Calculated properties

r2SCAN gives Cu3CrS4 (space group P-43m, no. 215) a volume of the conventional unit cell of 155.8 Å³ and a number of atoms in the cell of 8.
r2SCAN+rVV10 predicts that MgNb2C (space group R3m, no. 160) has a unit cell volume (hexagonal axes, Z = 3) of 191.1 Å³.